Calculated properties

1. cubic cadmium selenide (F-43m, no. 216): DFT-LDA unit cell volume 220.3 Å³, number of formula units Z 4
2. Sc2AgP2O (C2/m, no. 12): DFT (PBEsol) unit cell volume (Z = 4) 375.4 Å³, volume per atom 15.64 Å³
3. rock-salt titanium carbide (Fm-3m, no. 225): DFT (PBEsol) unit cell volume (8 atoms) 79.14 Å³
4. La3Te2S (P-3m1, no. 164): r2SCAN+rVV10 unit cell volume 184.3 Å³, number of formula units Z 1, volume per atom 30.71 Å³
5. zirconium tetrabromide (ZrBr4) (P2/c, no. 13): PET-OMAD-S+D3(BJ) (machine-learned potential) unit cell volume 294.9 Å³, number of formula units Z 2
6. ZrVC2 (P4/mmm, no. 123): DFT (PBEsol) unit cell volume (4 atoms) 43.30 Å³
7. Si5C3 (P-43m): DFT-LDA unit cell volume 97.17 Å³, number of formula units Z 1
8. molybdenum diiodide (MoI2) (Cmce, no. 64): PET-MAD (a learned potential that was trained on r2SCAN), at its own relaxed structure and not DFT's unit cell volume (72 atoms) 2688 Å³, volume per atom 37.34 Å³
9. In3BN2P2 (P-4m2): r2SCAN-L unit cell volume 135.1 Å³, number of atoms in the cell 8
10. TaAl (P4/mmm): PET-OMat-S (machine-learned potential) unit cell volume (2 atoms) 33.61 Å³
11. Al7P2As3Bi2 (R3m): SG4 unit cell volume (hexagonal axes) 1015 Å³, number of atoms in the cell 42
12. C40 vanadium disilicide (P6422, no. 181): RPBE unit cell volume (9 atoms) 116.9 Å³
13. KIrS2 (P63/mmc, no. 194): DFT (PBEsol) unit cell volume (Z = 2) 155.7 Å³, volume per atom 19.47 Å³
14. Zr5Ge2As (I4/mcm, no. 140): r2SCAN meta-GGA unit cell volume 627.5 Å³, number of atoms in the cell 32, volume per atom 19.61 Å³
15. ordered Al0.5In0.5 (P4/mmm, no. 123): DFT (PBE) unit cell volume 44.44 Å³, number of atoms in the cell 2, volume per atom 22.22 Å³
16. K2TaCl6 (Fm-3m): DFT (PBEsol) unit cell volume (36 atoms) 935.8 Å³, volume per atom 26.00 Å³
17. LaYPt2 (Amm2, no. 38): PET-OMat-S (machine-learned potential) unit cell volume (8 atoms) 191.2 Å³, volume per atom 23.90 Å³
18. Sr2Au3Sn4Ge (P-4m2, no. 115): r2SCAN meta-GGA unit cell volume 253.9 Å³, number of atoms in the cell 10
19. B1 lead selenide: DFT (PBEsol) unit cell volume (8 atoms) 227.3 Å³, volume per atom 28.41 Å³
20. Sc4PdPt2Ag (R-3m, no. 166): r2SCAN meta-GGA unit cell volume (hexagonal axes) 436.1 Å³, number of atoms in the cell 24
21. Zr5CTe3 (Pnma, no. 62): r2SCAN meta-GGA unit cell volume (36 atoms) 977.4 Å³
22. InGa2P3 (Imm2, no. 44): PET-OMat-S (machine-learned potential) unit cell volume 271.1 Å³, number of formula units Z 2
23. YAlSn (P-6m2): DFT (PBEsol) unit cell volume (Z = 1) 69.18 Å³
24. Ta6C (P-31m, no. 162): MACE-MPA-0 (machine-learned potential) unit cell volume (Z = 1) 117.2 Å³, volume per atom 16.74 Å³
25. zinc-blende boron antimonide: PET-OMAD-S (machine-learned potential) unit cell volume (8 atoms) 142.5 Å³
26. InSb (P42/mnm): DFT (PBEsol) unit cell volume 293.6 Å³, number of atoms in the cell 8, volume per atom 36.69 Å³
27. BaAsF (C2/m, no. 12): r2SCAN+rVV10 unit cell volume 291.3 Å³, number of atoms in the cell 12
28. KCu2S2 (I4/mmm): DFT (PBEsol) unit cell volume (Z = 2) 184.6 Å³, volume per atom 18.46 Å³
29. L12 Pt3In (Pm-3m): SG4 unit cell volume (Z = 1) 63.47 Å³
30. Cr3TaNb2C6 (P-6, no. 174): DFT (PBEsol) unit cell volume (Z = 1) 127.1 Å³
31. lead aluminate (PbAl2O4) (Ama2, no. 40): r2SCAN meta-GGA unit cell volume 398.4 Å³, number of atoms in the cell 28
32. SnGeS4 (I41/a, no. 88): PBE+D3(BJ) unit cell volume 569.1 Å³, number of formula units Z 4